Computed values

1. Cs4P2Se9 (No. 15): derived from AMSET without the carriers' screening of phonons (r2SCAN's bands fitted to HSE06's, with spin-orbit coupling), and from the phonons' Boltzmann equation (r2SCAN+rVV10) maximum p-type thermoelectric figure of merit at 600 K (κL scaled from 300 K) 0.060